First-principles data

Compound; Symmetry; System; Method; Result
La2CuZn4Ga3; P-4m2; -; r²SCAN; bulk modulus 82 GPa
KScSeS; R3m; at 300 K; r²SCAN; "frequency below which heat is carried (50%) 77 cm-1; frequency below which heat is carried (90%) 160 cm-1"